Computed values

Calculations on Cs2NaTlF6 in Fm-3m with the RPA on formation and cohesion (on r2SCAN's orbitals) yield a formation energy by the RPA of -2.64 eV per atom.
With the RPA on formation and cohesion (on r2SCAN's orbitals), we obtain for calcium thiocyanate in No. 15 a formation energy by the RPA of -0.49 eV per atom and a cohesive energy by the RPA of 4.89 eV per atom.
Calculations on YCu<sub>4</sub>In intermetallic in No. 65 with the RPA on formation and cohesion (on r2SCAN's orbitals) (remark: from fcc In) yield a formation energy by the RPA of -0.23 eV per atom.
With the RPA on formation and cohesion (on r2SCAN's orbitals), we obtain for Ta2FeB2 in P4/mbm a formation energy by the RPA of -0.70 eV per atom and a cohesive energy by the RPA of 7.01 eV per atom.
Calculations on tetragonal silicon disulfide in No. 122 with the RPA on formation and cohesion (on r2SCAN's orbitals) yield a formation energy by the RPA of -0.77 eV per atom and a cohesive energy by the RPA of 4.08 eV per atom. When SiS2 (Ibam) is measured, the formation enthalpy is -250.6 kJ/mol (298 K) and the cohesive energy is 4.21 eV per atom (heats of formation).
With the RPA on formation and cohesion (on r2SCAN's orbitals), we obtain for LaRhPdGe2 in P4/nmm a formation energy by the RPA of -0.87 eV per atom.
With the RPA on formation and cohesion (on r2SCAN's orbitals), we obtain for CaSn(BO3)2 in R-3 (remark: from white Sn) a formation energy by the RPA of -2.68 eV per atom.
Calculations on Hf2ZrB6 in P6/mmm with the RPA on formation and cohesion (on r2SCAN's orbitals) (remark: from hcp Zr) yield a formation energy by the RPA of -1.036 eV per atom.